Crystal; Space group; System; Functional; Volume [Å^3/atom]
NbRhGe; F4̄3m, #216; uniaxial [110] strain of +0.5%; MS0; 17.3